Calculated properties

compound & symmetry & theory & result \\
\hline
C7H5NOS & P-1 & r²SCAN+rVV10 shifted to the HSE06 gap & photon energy at which the direct absorption coefficient reaches 1 μm⁻¹ 3.68 eV; computed absorption onset energy minus bandgap 0.02 eV; photon energy at which the direct absorption coefficient reaches 10 μm⁻¹ 3.93 eV; direct contribution to the absorption coefficient at 589 nm 0.00 per μm; ideal solar cell efficiency for a 0.5 μm thick absorber with direct absorption only 0.6 % \\
CuZnInSe₃ & Cm, #8 & PBEsol & lowest zone-center optical phonon frequency (negative if imaginary) 51.36 cm^-1 \\